| compound | symmetry | method | result |
|---|---|---|---|
| Au2 Ni1 | No. 139 | DFT (r2SCAN) | interband imaginary permittivity ε″ at 0.5 eV 80; interband imaginary permittivity ε″ at 0.75 eV 56; interband imaginary permittivity ε″ at 1 eV 45; interband imaginary permittivity ε″ at 1.25 eV 35; interband imaginary permittivity ε″ at 1.5 eV 27; interband imaginary permittivity ε″ at 2 eV 18 |
| CaPd3Au | Imma | DFT (r2SCAN) | interband imaginary permittivity ε″ at 0.5 eV 55; interband imaginary permittivity ε″ at 0.75 eV 30; interband imaginary permittivity ε″ at 1 eV 23; interband imaginary permittivity ε″ at 1.25 eV 22; interband imaginary permittivity ε″ at 1.5 eV 21; interband imaginary permittivity ε″ at 2 eV 18 |
| Pd1 Rh2 Zr3 | No. 65 | DFT (r2SCAN) | interband imaginary permittivity ε″ at 3 eV 9.5; interband imaginary permittivity ε″ at 5 eV 13 |
| In3 Rh1 Ti4 | No. 123 | DFT (r2SCAN) | interband imaginary permittivity ε″ at 0.5 eV 35; interband imaginary permittivity ε″ at 0.75 eV 38; interband imaginary permittivity ε″ at 1 eV 40; interband imaginary permittivity ε″ at 1.25 eV 33; interband imaginary permittivity ε″ at 1.5 eV 26; interband imaginary permittivity ε″ at 2 eV 19 |
| Au2 Ga1 Sc1 | No. 194 | DFT (r2SCAN) | interband imaginary permittivity ε″ at 0.5 eV 19; interband imaginary permittivity ε″ at 0.75 eV 38; interband imaginary permittivity ε″ at 1 eV 42; interband imaginary permittivity ε″ at 1.25 eV 26; interband imaginary permittivity ε″ at 1.5 eV 16; interband imaginary permittivity ε″ at 2 eV 13 |
| half-Heusler MnPdSb | No. 216 | DFT (r2SCAN) | interband imaginary permittivity ε″ at 3 eV 13; interband imaginary permittivity ε″ at 5 eV 9.4 |
| Fe4 Ga1 Zr1 | No. 216 | DFT (r2SCAN) | interband imaginary permittivity ε″ at 0.5 eV 87; interband imaginary permittivity ε″ at 0.75 eV 79; interband imaginary permittivity ε″ at 1 eV 45; interband imaginary permittivity ε″ at 1.25 eV 27; interband imaginary permittivity ε″ at 1.5 eV 30; interband imaginary permittivity ε″ at 2 eV 25 |
| Ir1 Nb1 V2 | No. 131 | DFT (r2SCAN) | interband imaginary permittivity ε″ at 0.5 eV 84; interband imaginary permittivity ε″ at 0.75 eV 87; interband imaginary permittivity ε″ at 1 eV 59; interband imaginary permittivity ε″ at 1.25 eV 51; interband imaginary permittivity ε″ at 1.5 eV 49; interband imaginary permittivity ε″ at 2 eV 39 |
| Ba3 O7 Sb2 | No. 139 | DFT (r2SCAN) | interband imaginary permittivity ε″ at 3 eV 0.19; interband imaginary permittivity ε″ at 5 eV 2.2 |
| La2Ru3IrGe4 | P-4m2 | DFT (r2SCAN) | interband imaginary permittivity ε″ at 3 eV 12; interband imaginary permittivity ε″ at 5 eV 10 |
| Zr3Ru4Al | Pmmm | DFT (r2SCAN) | interband imaginary permittivity ε″ at 0.5 eV 29; interband imaginary permittivity ε″ at 0.75 eV 22; interband imaginary permittivity ε″ at 1 eV 13; interband imaginary permittivity ε″ at 1.25 eV 21; interband imaginary permittivity ε″ at 1.5 eV 24; interband imaginary permittivity ε″ at 2 eV 20 |
| Ni2 Ru1 Ti1 | No. 123 | DFT (r2SCAN) | interband imaginary permittivity ε″ at 0.5 eV 42; interband imaginary permittivity ε″ at 0.75 eV 28; interband imaginary permittivity ε″ at 1 eV 31; interband imaginary permittivity ε″ at 1.25 eV 46; interband imaginary permittivity ε″ at 1.5 eV 45; interband imaginary permittivity ε″ at 2 eV 45 |
| Ag1 Sc1 Zr1 | No. 12 | DFT (r2SCAN) | interband imaginary permittivity ε″ at 3 eV 13; interband imaginary permittivity ε″ at 5 eV 4.9 |
| Ir2 La1 Ti1 Zr1 | No. 119 | DFT (r2SCAN) | interband imaginary permittivity ε″ at 3 eV 14; interband imaginary permittivity ε″ at 5 eV 14 |
| Hf2 Ir1 Ta1 | No. 123 | DFT (r2SCAN) | interband imaginary permittivity ε″ at 0.5 eV 85; interband imaginary permittivity ε″ at 0.75 eV 61; interband imaginary permittivity ε″ at 1 eV 42; interband imaginary permittivity ε″ at 1.25 eV 33; interband imaginary permittivity ε″ at 1.5 eV 28; interband imaginary permittivity ε″ at 2 eV 15 |
| Ag1 Ca1 In5 | No. 123 | DFT (r2SCAN) | interband imaginary permittivity ε″ at 0.5 eV 64; interband imaginary permittivity ε″ at 0.75 eV 53; interband imaginary permittivity ε″ at 1 eV 48; interband imaginary permittivity ε″ at 1.25 eV 41; interband imaginary permittivity ε″ at 1.5 eV 33; interband imaginary permittivity ε″ at 2 eV 17 |
| Cr1 Pd1 Rh2 | No. 166 | DFT (r2SCAN) | interband imaginary permittivity ε″ at 3 eV 17; interband imaginary permittivity ε″ at 5 eV 5.8 |
| HfCoRhPt | Pmmm | DFT (r2SCAN) | interband imaginary permittivity ε″ at 3 eV 25; interband imaginary permittivity ε″ at 5 eV 10 |
| S16 Sr1 Ti8 | No. 164 | r2SCAN+rVV10 | interband imaginary permittivity ε″ at 3 eV 3.7; interband imaginary permittivity ε″ at 5 eV 8.6 |
| Au3 Hf2 | No. 129 | DFT (r2SCAN) | interband imaginary permittivity ε″ at 0.5 eV 33; interband imaginary permittivity ε″ at 0.75 eV 34; interband imaginary permittivity ε″ at 1 eV 20; interband imaginary permittivity ε″ at 1.25 eV 18; interband imaginary permittivity ε″ at 1.5 eV 21; interband imaginary permittivity ε″ at 2 eV 17 |
| Fe3 Ni2 | No. 166 | DFT (r2SCAN) | interband imaginary permittivity ε″ at 0.5 eV 39; interband imaginary permittivity ε″ at 0.75 eV 21; interband imaginary permittivity ε″ at 1 eV 18; interband imaginary permittivity ε″ at 1.25 eV 19; interband imaginary permittivity ε″ at 1.5 eV 25; interband imaginary permittivity ε″ at 2 eV 19 |
| Ba1 Ge1 Sn3 | No. 8 | DFT (r2SCAN) | interband imaginary permittivity ε″ at 3 eV 16; interband imaginary permittivity ε″ at 5 eV 5.0 |
| bcc Fe | Im-3m | DFT (r2SCAN) | interband imaginary permittivity ε″ at 0.5 eV 3.3; interband imaginary permittivity ε″ at 0.75 eV 6.4; interband imaginary permittivity ε″ at 1 eV 9.9; interband imaginary permittivity ε″ at 1.25 eV 12; interband imaginary permittivity ε″ at 1.5 eV 16; interband imaginary permittivity ε″ at 2 eV 17 |
| Ag7 Ba2 In1 | No. 115 | DFT (r2SCAN) | interband imaginary permittivity ε″ at 0.5 eV 58; interband imaginary permittivity ε″ at 0.75 eV 46; interband imaginary permittivity ε″ at 1 eV 38; interband imaginary permittivity ε″ at 1.25 eV 28; interband imaginary permittivity ε″ at 1.5 eV 24; interband imaginary permittivity ε″ at 2 eV 12 |